DFT results

cubic double perovskite strontium aluminum niobate by HSE06+BSE => binding energy E_bind of the lowest momentum-direct exciton 0.744 eV, refractive index n at 589 nm with electron-hole interaction 2.196
Mg2Cu3Be in P6_3/mmc by DFT (PBEsol) => ρ 5.22 g/cm^3, formation energy ΔEcp relative to the most competing phases 9 meV atom⁻¹, density of states at the Fermi level 0.38 per eV per atom
wurtzite-stannite Cu2CdGeS4 in Pmn21 by r2SCAN meta-GGA => formation energy per atom -0.5 eV atom⁻¹
Ag2MgBr4 in I-42m by r2SCAN+rVV10 => ρ 4.44 g/cm^3, formation energy ΔEcp relative to the most competing phases 85 meV atom⁻¹, cohesive energy (E_coh) 2.89 eV atom⁻¹